LaO6SrTcV (Pc) was studied in r2SCAN, where its formation energy equals -2.86 eV/atom. Within r2SCAN, Cr2MnSe4 (C2/m) is found to have a formation energy of -0.87 eV/atom. Within LDA, fcc nickel hydride is found to have a formation energy of -0.24 eV/atom. Measurements on NiH (Fm-3m) find a formation enthalpy of -4.4 kJ/mol. C2HfW (P-6m2) was studied in SevenNet-0 (machine-learned potential), where its formation energy equals -0.26 eV/atom. Within HSE06, GePb4S5 (P1) is found to have a formation energy of -0.48 eV/atom. Within r2SCAN+rVV10, selenium(IV) oxide (SeO2) (Pbcm) is found to have a formation energy of -0.72 eV/atom. As measured, SeO2 (P42/mbc) has a formation enthalpy of -53.9 kcal/mol (298 K). Ga3Li8 (R-3m) was studied in PBE, where its formation energy equals -0.24 eV/atom. Ga2K2O7Sb2 (P-3) was studied in r2SCAN+rVV10, where its formation energy equals -1.88 eV/atom. Within r2SCAN+rVV10, K2PdAs2 (Cmcm) is found to have a formation energy of -0.61 eV/atom. TiGeO4 (P21212) was studied in PBEsol, where its formation energy equals -2.39 eV/atom. Within r2SCAN+rVV10, IrNbO2Cl4 (C2/m) is found to have a formation energy of -1.44 eV/atom. MnNa2O2 (Immm) was studied in r2SCAN, where its formation energy equals -1.70 eV/atom. AgCO3 (Pmn2_1) was studied in rev-vdW-DF2, where its formation energy equals -0.84 eV/atom. potassium chlorate(VII) (KClO4) (P6_222) (spin-paired calculation) was studied in r2SCAN, where its formation energy equals -0.71 eV/atom. Measurements on KClO4 (Pnma) find a formation enthalpy of -432.8 kJ/mol (298.15 K). ilmenite-type ZnTiO3 (R-3) was studied in LDA (remark: doubtful: it includes the strain energy of another functional's geometry), where its formation energy equals -2.68 eV/atom. Experiment gives it a formation enthalpy of -309.1 kcal/mol (298 K). Within r2SCAN, bismuth (Bi) (Fm-3m) is found to have a formation energy of 0.31 eV/atom.